Q: What does BEEF-vdW give for Na1 S2 Tl1 in R-3m, #166?
A: The volume of the conventional unit cell (hexagonal axes, 12 atoms) is 277.7 Å³.